PBE gives B2Co2CrFe (Fmm2) a unit cell volume of 213.1 Å³ and a number of formula units Z of 4.
PBE gives B1 PbTe a cell volume V of 285.3 Å³ and a number of atoms in the cell of 8.
r²SCAN predicts that ZnSnGePBi (P1) has a cell volume (5 atoms) of 124.9 Å³.
r²SCAN gives FeO4P (I-4) a cell volume V (Z = 2) of 199.4 Å³.
PBEsol predicts that BaO3Sr2 (C2/c) has a unit cell volume of 434.1 Å³ and a number of atoms in the cell of 24.
HSE06 predicts that CsK2Au3Bi2 (R-3m) has a volume of the unit cell (hexagonal axes, Z = 3) of 819.5 Å³.
HSE06+D3(BJ) predicts that HfTe3 (P21/m) has a unit cell volume of 215.3 Å³ and a number of atoms in the cell of 8.
PBEsol gives BrCsI2Sn perovskite (P4/mmm) a conventional cell volume (Z = 1) of 219.7 Å³ and a volume per atom of 43.93 Å³.
LDA gives O6Pb2SnZr (R3m) a unit-cell volume (hexagonal axes) of 414.6 Å³, a number of formula units Z of 3 and a volume per atom of 13.82 Å³.
MACE-MPA-0 (machine-learned potential) predicts that F6MgPb (R-3) has a cell volume V (hexagonal axes, Z = 3) of 298.0 Å³.
PBE predicts that ordered Na0.75Li0.25I (Pm-3m) has a conventional cell volume (8 atoms) of 264.7 Å³.
MACE-MPA-0 (machine-learned potential) predicts that Co4Ni2Pt (R3m) has a conventional cell volume (hexagonal axes, Z = 3) of 250.2 Å³.
PET-OMAD-S (machine-learned potential) gives ordered In0.75Al0.25As0.25P0.75 (Pmm2) a cell volume V of 197.6 Å³ and a number of atoms in the cell of 8.
PBE+D3(BJ) predicts that F4GeMoN2 (Amm2) (remark: doubtful) has a unit cell volume (16 atoms) of 239.8 Å³ and a volume per atom of 14.99 Å³.
PBEsol gives Co6PdPtTi8 (P2/m) (remark: doubtful) a unit-cell volume (16 atoms) of 214.4 Å³.
r²SCAN predicts that LaBi2O4I (P4/mmm) has a unit cell volume (Z = 1) of 157.3 Å³ and a volume per atom of 19.66 Å³.